Task: estimate the PBEsol+DMFT result for Ti3Ag3Au [Cmcm, orthorhombic] (Cmcm ordering, 56% unlike pairs).
Answer: largest lasting moment of a d shell in the paramagnet 0.479 μB, largest instantaneous moment of a d shell 1.718 μB and mass enhancement of the quasiparticles 1.371

Q: What does r²SCAN+rVV10 with HSE06 band edges give for S on Tl's site in TlBiS2 [R-3m] (in the growth that favours it most) (remark: further charges may be stable)?
A: The formation energy with Fermi level in mid gap is 1.30 eV.

Q: What does r²SCAN give for HfZrBi [Pnma, orthorhombic]?
A: The unscreened plasma energy of free electrons is 2.78 eV, the least unscreened plasma energy over polarisations is 2.34 eV, the lowest plasmon is 17.07 eV, the sunlight absorbed by an opaque piece is 47 %, the daylight through a 10 nm film is 24 % and the width of hyperbolic range is 0.00 eV.

Task: estimate the PBEsol result for gallium orthovanadate [I-4, tetragonal].
Answer: elastic constant C33 36.44 GPa, elastic constant C44 3.08 GPa and Poisson's ratio (Hill average) 0.149